Calculated properties

The (20-1) surface of Sr2In2O5 in C2/m (ending in half a plane of O over Sr) was studied in r2SCAN meta-GGA, where its empty surface states below conduction bottom equals 0.19 eV and its tensile surface stress averaged over directions equals 1.5 N/m.

Within r2SCAN meta-GGA, the (10-1) facet of Ca5CuO6 in C2/m, #12 (top layer O, then Ca5CuO4) is found to have an empty surface states below conduction bottom of 0.42 eV and a tensile surface stress averaged over directions of 1.0 N/m.

Within r2SCAN+rVV10, the (001) surface of Ag2CuVTe4 in P-42m (ending in half a plane of Cu over 2 Te) is found to have an empty surface states below conduction bottom of 0.15 eV and a tensile surface stress averaged over directions of 0.1 N/m.

Within r2SCAN meta-GGA, the (010) facet of CaLa2PtO6 in P2_1/c, #14 (top layer O, then O and La) is found to have an empty surface states below conduction bottom of 1.76 eV and a tensile surface stress averaged over directions of 0.3 N/m.

Within r2SCAN meta-GGA, the (001) facet of BeSnAsP in I2_12_12_1, #24 (top layer a half-occupied layer of As, then BeSn) is found to have an empty surface states below conduction bottom of 0.55 eV and a tensile surface stress averaged over directions of 1.1 N/m.

Within r2SCAN+rVV10, the (110) facet of Sr2CaSbN in P4/mmm, #123 (top layer a half-occupied layer of Sr, then CaSbN) (remark: The ionisation energy lies outside the usual range, so it may be wrong) is found to have an empty surface states below conduction bottom of 0.28 eV and a tensile surface stress averaged over directions of 0.6 N/m.